Computed values

Within r2SCAN+rVV10, triclinic copper(II) trifluoromethanesulfonate (CuC2S2O6F6) (P-1) is found to have an elastic tensor component C44 of 10.9 GPa, an elastic tensor component C55 of 5.3 GPa, an elastic tensor component C66 of 15.4 GPa, an elastic tensor component C14 of -0.4 GPa, an elastic tensor component C15 of 0.5 GPa and an elastic tensor component C16 of 1.9 GPa.
C2H6O6P2Pu (P21/c) was studied in r2SCAN+rVV10, where its elastic tensor component C46 equals -4.4 GPa.
monoclinic Ni3Sr4C5 (C2/m) was studied in r2SCAN, where its elastic tensor component C11 equals 118 GPa, its elastic tensor component C12 equals 33.4 GPa, its elastic tensor component C13 equals 81.8 GPa, its elastic tensor component C22 equals 138 GPa, its elastic tensor component C23 equals 40.4 GPa and its elastic tensor component C33 equals 103 GPa.
orthorhombic ZnPtPdSr2 (Imm2) was studied in r2SCAN, where its elastic tensor component C44 equals 22.2 GPa, its elastic tensor component C55 equals 37.8 GPa and its elastic tensor component C66 equals 22.6 GPa.
Within r2SCAN, monoclinic Zn2MgSe3 (Cc) is found to have an elastic tensor component C46 of -9.3 GPa.
orthorhombic PtPdSr2N2 (Pmmm) was studied in r2SCAN, where its elastic tensor component C44 equals 33.7 GPa, its elastic tensor component C55 equals 32.7 GPa and its elastic tensor component C66 equals 25.3 GPa.
Within r2SCAN, PrH2 (Fm-3m) is found to have an elastic tensor component C11 of 108 GPa, an elastic tensor component C12 of 53.2 GPa and an elastic tensor component C44 of 57.5 GPa.
monoclinic Ba2Te2O5 (Pm) was studied in r2SCAN, where its elastic tensor component C46 equals 5.9 GPa.
Within r2SCAN, Y2HfO5 (Pnma) is found to have an elastic tensor component C11 of 219 GPa, an elastic tensor component C12 of 85.3 GPa, an elastic tensor component C13 of 72.8 GPa, an elastic tensor component C22 of 238 GPa, an elastic tensor component C23 of 99.5 GPa and an elastic tensor component C33 of 212 GPa.
Within r2SCAN, Zr3Pt4Si4 (Immm) is found to have an elastic tensor component C11 of 300 GPa, an elastic tensor component C12 of 140 GPa, an elastic tensor component C13 of 131 GPa, an elastic tensor component C22 of 334 GPa, an elastic tensor component C23 of 125 GPa and an elastic tensor component C33 of 361 GPa.
monoclinic BiYRb2Se4 (P2/m) was studied in r2SCAN+rVV10, where its elastic tensor component C44 equals 26.5 GPa, its elastic tensor component C55 equals 26.7 GPa, its elastic tensor component C66 equals 27.2 GPa, its elastic tensor component C15 equals -11.7 GPa, its elastic tensor component C25 equals 11.9 GPa and its elastic tensor component C35 equals 0.2 GPa.
Within r2SCAN, Ta4ZnSi (P4/mcc) is found to have an elastic tensor component C11 of 353 GPa, an elastic tensor component C12 of 156 GPa, an elastic tensor component C13 of 131 GPa, an elastic tensor component C33 of 376 GPa, an elastic tensor component C44 of 152 GPa and an elastic tensor component C66 of 134 GPa.